Simulation summary

compound, space group, case, functional, result
PdHg2, P4/mmm, -, r2SCAN, share of sunlight that a flat surface absorbs 37 %; plasmonic quality −ε1/ε2 at 633 nm 0.49; reflectance at 633 nm 60 %; transmittance of daylight through a film 10 nm thick 36 %
Mg5HgGa3Al, P4mm, -, r2SCAN, share of sunlight that a flat surface absorbs 16 %; plasmonic quality −ε1/ε2 at 800 nm 2.18; reflectance at 800 nm 87 %; transmittance of daylight through a film 10 nm thick 16 %
Mg2Pd, Pnma, -, r2SCAN, share of sunlight that a flat surface absorbs 22 %; plasmonic quality −ε1/ε2 at 633 nm 1.81; reflectance at 633 nm 81 %; transmittance of daylight through a film 10 nm thick 39 %
Y3AsS2, I4/mmm, -, r2SCAN, share of sunlight that a flat surface absorbs 42 %; transmittance of daylight through a film 200 nm thick 2 %
BaAuSb, P63/mmc, "wavelength: 633, thickness: 10", r2SCAN, share of sunlight that a flat surface absorbs 58 %; share of daylight that a film 10 nm thick passes 24 %; width of the hyperbolic range of photon energy 0.00 eV
Li2Mg4Hf9N14, C2/m, -, r2SCAN+rVV10, share of sunlight that a flat surface absorbs 70 %; plasmonic quality −ε1/ε2 at 633 nm 0.00; reflectance at 633 nm 18 %; transmittance of daylight through a film 10 nm thick 68 %; contrast of the reflectance between polarisations at 633 nm 6 points; ratio of the second-greatest to the greatest of the three principal plasma energies 0.84
Y2InTe6, I4/mmm, -, r2SCAN, share of sunlight that a flat surface absorbs 44 %; plasmonic quality −ε1/ε2 at 633 nm 0.00; reflectance at 633 nm 52 %; transmittance of daylight through a film 10 nm thick 64 %
CaCu2Zn3, P6/mmm, -, r2SCAN, share of sunlight that a flat surface absorbs 22 %; plasmonic quality −ε1/ε2 at 555 nm 1.91; reflectance at 555 nm 77 %; transmittance of daylight through a film 10 nm thick 46 %; contrast of the reflectance between polarisations at 555 nm 8 points; ratio of the second-greatest to the greatest of the three principal plasma energies 0.74
LuPdIn, P-62m, -, r2SCAN, share of sunlight that a flat surface absorbs 43 %; plasmonic quality −ε1/ε2 at 633 nm 0.12; reflectance at 633 nm 54 %; transmittance of daylight through a film 10 nm thick 27 %
KLi4Sb4, Immm, -, r2SCAN+rVV10, share of sunlight that a flat surface absorbs 42 %; plasmonic quality −ε1/ε2 at 555 nm 3.14; reflectance at 555 nm 42 %; contrast of the reflectance between polarisations at 555 nm 82 points
LiAuIn4, I4/mcm, -, r2SCAN, share of sunlight that a flat surface absorbs 26 %; plasmonic quality −ε1/ε2 at 300 nm 1.85; reflectance at 300 nm 75 %; transmittance of daylight through a film 10 nm thick 15 %
CsCl-type LuRh, -, -, r2SCAN+rVV10, share of sunlight that a flat surface absorbs 39 %; plasmonic quality −ε1/ε2 at 633 nm 0.61; reflectance at 633 nm 58 %; transmittance of daylight through a film 10 nm thick 44 %; contrast of the reflectance between polarisations at 633 nm 0 points; mean ε2 of the transitions between bands from 800 to 2500 nm 34.5
BiSb2, P-3m1, -, r2SCAN+rVV10, share of sunlight that a flat surface absorbs 28 %; plasmonic quality −ε1/ε2 at 633 nm 0.18; reflectance at 633 nm 70 %
Na2PdSn2, I41/amd, -, r2SCAN, share of sunlight that a flat surface absorbs 38 %; plasmonic quality −ε1/ε2 at 633 nm 0.33; reflectance at 633 nm 47 %; transmittance of daylight through a film 10 nm thick 41 %; contrast of the reflectance between polarisations at 633 nm 19 points; ratio of the second-greatest to the greatest of the three principal plasma energies 1
Zr2Cu, I4/mmm, -, r2SCAN, share of sunlight that a flat surface absorbs 39 %; plasmonic quality −ε1/ε2 at 633 nm 0.00; reflectance at 633 nm 55 %; transmittance of daylight through a film 10 nm thick 18 %; contrast of the reflectance between polarisations at 633 nm 14 points; mean ε2 of the transitions between bands from 800 to 2500 nm 43.0
SrMgSn3, I4mm, -, r2SCAN, share of sunlight that a flat surface absorbs 39 %; plasmonic quality −ε1/ε2 at 300 nm 0.94; reflectance at 300 nm 66 %; transmittance of daylight through a film 10 nm thick 20 %